CILa2N3 (Cmmm)
functional: r2SCAN
mean Bader charge (La): 1.95 e
mean Bader charge (C): 1.74 e
mean Bader charge (N): -1.65 e
mean Bader charge (I): -0.69 e